DFT results

Within r2SCAN+rVV10, TiP<sub>2</sub>O<sub>6</sub>F<sub>2</sub> [P-3, trigonal] is found to have a mass-specific isochoric heat capacity at 298 K of 0.727 J g⁻¹ K⁻¹. Ca<sub>2</sub>ZnN<sub>2</sub> [I4/mmm, tetragonal] was studied in DFT (r2SCAN), where its mass-specific isochoric heat capacity at 298 K equals 0.596 J g⁻¹ K⁻¹.